{"compound": "spinel MoLi₂O₄", "measured": "MoLi2O4 (R-3): standard entropy 30 cal/(mol K) (298 K)", "method": "r2SCAN, harmonic", "ratio of upper to lower edge energy of the lowest-energy phonon gap with the r2SCAN meta-GGA (taken as 1 if gapless)": 1.12, "zero-point energy (r2SCAN) [meV atom⁻¹]": 70.8, "r2SCAN vibrational entropy at 298 K [J/(mol K)]": 130.2}
{"compound": "Al₂SiTe", "space_group": "I4̄2d, No. 122", "method": "r2SCAN, harmonic", "ratio of upper to lower edge energy of the lowest-energy phonon gap with the r2SCAN meta-GGA (taken as 1 if gapless)": 1.04, "zero-point energy (r2SCAN) [meV atom⁻¹]": 43.3, "r2SCAN vibrational entropy at 298 K [J/(mol K)]": 114.0}
{"compound": "YAu2Zn3", "space_group": "P6/mmm", "system": "element: Zn", "method": "r2SCAN, harmonic", "ratio of upper to lower edge energy of the lowest-energy phonon gap with the r2SCAN meta-GGA (taken as 1 if gapless)": 1.16, "zero-point energy (r2SCAN) [meV atom⁻¹]": 21.5, "r2SCAN vibrational entropy at 298 K [J/(mol K)]": 257.4, "average vibrational frequency of Zn (r2SCAN) [cm^-1]": 131, "r²SCAN average force constant of zinc [N/m]": 81, "r2SCAN rms vibrational amplitude of Zn per Cartesian direction at 0 K [angstrom]": 0.0521}
{"compound": "AlPt₅Sc₂", "space_group": "Pbam, No. 55", "method": "r2SCAN, harmonic", "ratio of upper to lower edge energy of the lowest-energy phonon gap with the r2SCAN meta-GGA (taken as 1 if gapless)": 1.25, "zero-point energy (r2SCAN) [meV atom⁻¹]": 29.2, "r2SCAN vibrational entropy at 298 K [J/(mol K)]": 287.2}
{"compound": "Tl₂Sb₂O₉P₂", "space_group": "P1̄, No. 2", "system": "element: Tl", "method": "r2SCAN, harmonic", "ratio of upper to lower edge energy of the lowest-energy phonon gap with the r2SCAN meta-GGA (taken as 1 if gapless)": 1.05, "zero-point energy (r2SCAN) [meV atom⁻¹]": 72.6, "r2SCAN vibrational entropy at 298 K [J/(mol K)]": 399, "average vibrational frequency of Tl (r2SCAN) [cm^-1]": 47, "r²SCAN average force constant of thallium [N/m]": 39}
{"compound": "HfCaO₃", "space_group": "R3̄, No. 148", "measured": "HfCaO3 (Pnma): standard entropy 100.5 J/(mol K) (298 K)", "method": "r2SCAN, harmonic", "ratio of upper to lower edge energy of the lowest-energy phonon gap with the r2SCAN meta-GGA (taken as 1 if gapless)": 1.02, "zero-point energy (r2SCAN) [meV atom⁻¹]": 62.6, "r2SCAN vibrational entropy at 298 K [J/(mol K)]": 100.0}
{"compound": "TiSrN₂", "space_group": "P4/nmm, No. 129", "method": "r2SCAN, harmonic", "ratio of upper to lower edge energy of the lowest-energy phonon gap with the r2SCAN meta-GGA (taken as 1 if gapless)": 1, "zero-point energy (r2SCAN) [meV atom⁻¹]": 65.0, "r2SCAN vibrational entropy at 298 K [J/(mol K)]": 81.6}
{"compound": "Ni₄SiB", "space_group": "Pnma, No. 62", "method": "r2SCAN, harmonic", "ratio of upper to lower edge energy of the lowest-energy phonon gap with the r2SCAN meta-GGA (taken as 1 if gapless)": 1.14, "zero-point energy (r2SCAN) [meV atom⁻¹]": 49.6, "r2SCAN vibrational entropy at 298 K [J/(mol K)]": 144.0, "harmonic vibrational heat capacity per unit volume at 298 K calculated with r2SCAN [MJ/(m³·K)]": 3.65}
{"compound": "ordered Sn₀.₅Ge₀.₂₅Si₀.₂₅", "space_group": "I4̄2d, No. 122", "method": "r2SCAN, harmonic", "ratio of upper to lower edge energy of the lowest-energy phonon gap with the r2SCAN meta-GGA (taken as 1 if gapless)": 1.18, "zero-point energy (r2SCAN) [meV atom⁻¹]": 34.3, "r2SCAN vibrational entropy at 298 K [J/(mol K)]": 33.9}
{"compound": "InGdO₃", "space_group": "P6₃cm, No. 185", "method": "harmonic phonons (r2SCAN, with PBEsol's Born charges)", "ratio of upper to lower edge energy of the lowest-energy phonon gap with the r2SCAN meta-GGA (taken as 1 if gapless)": 1.06, "zero-point energy (r2SCAN) [meV atom⁻¹]": 56.9, "r2SCAN vibrational entropy at 298 K [J/(mol K)]": 111.5, "molar heat capacity at constant volume at 298 K (harmonic, r²SCAN) [J/(mol K)]": 101.5}
{"compound": "Ag2MgGeO4", "space_group": "I-4", "method": "r2SCAN, harmonic", "ratio of upper to lower edge energy of the lowest-energy phonon gap with the r2SCAN meta-GGA (taken as 1 if gapless)": 1.05, "zero-point energy (r2SCAN) [meV atom⁻¹]": 59.2, "r2SCAN vibrational entropy at 298 K [J/(mol K)]": 217.6}
{"compound": "ordered In₀.₅GaAl₀.₅O₃", "space_group": "Pna2₁, No. 33", "method": "r2SCAN, harmonic", "ratio of upper to lower edge energy of the lowest-energy phonon gap with the r2SCAN meta-GGA (taken as 1 if gapless)": 1, "zero-point energy (r2SCAN) [meV atom⁻¹]": 73.8, "r2SCAN vibrational entropy at 298 K [J/(mol K)]": 86.0}
{"compound": "NiAs-type MgSe", "measured": "MgSe (rock salt, Fm-3m): standard entropy 62.76 J/(mol K) (298 K)", "method": "r2SCAN, harmonic", "ratio of upper to lower edge energy of the lowest-energy phonon gap with the r2SCAN meta-GGA (taken as 1 if gapless)": 1, "zero-point energy (r2SCAN) [meV atom⁻¹]": 32.4, "r2SCAN vibrational entropy at 298 K [J/(mol K)]": 63.8}
{"compound": "Heusler TiFe₂Si", "method": "r2SCAN, harmonic", "ratio of upper to lower edge energy of the lowest-energy phonon gap with the r2SCAN meta-GGA (taken as 1 if gapless)": 1, "zero-point energy (r2SCAN) [meV atom⁻¹]": 55.3, "r2SCAN vibrational entropy at 298 K [J/(mol K)]": 75.6}
{"compound": "HfLi₂O₃", "space_group": "Cmmm, No. 65", "measured": "HfLi2O3 (monoclinic, C2/c): standard entropy 96.2 J/(mol K) (298 K)", "method": "r2SCAN, harmonic", "ratio of upper to lower edge energy of the lowest-energy phonon gap with the r2SCAN meta-GGA (taken as 1 if gapless)": 1, "zero-point energy (r2SCAN) [meV atom⁻¹]": 68.4, "r2SCAN vibrational entropy at 298 K [J/(mol K)]": 105.0}
{"compound": "TiErGe", "space_group": "P4/nmm, No. 129", "method": "r2SCAN, harmonic", "ratio of upper to lower edge energy of the lowest-energy phonon gap with the r2SCAN meta-GGA (taken as 1 if gapless)": 1.16, "zero-point energy (r2SCAN) [meV atom⁻¹]": 29.5, "r2SCAN vibrational entropy at 298 K [J/(mol K)]": 102.9}